Computed values

Calculations on rhombohedral TiSn₃O₅ in R3, no. 146 with HSE06, on the structure from r2SCAN+rVV10, of the electrons alone, at long wavelengths yield a birefringence Δn calculated with HSE06 of 0.013 and a n_HSE06 of 2.376.